First-principles data

formula  space group  method  undoped conductivity over relaxation time (600 K) [×10¹⁸ per Ω m s]  undoped conductivity over relaxation time (900 K) [×10¹⁸ per Ω m s]
tetragonal CuInTe<sub>2</sub>  I-42d  HSE06 + spin-orbit coupling  0.0011  0.026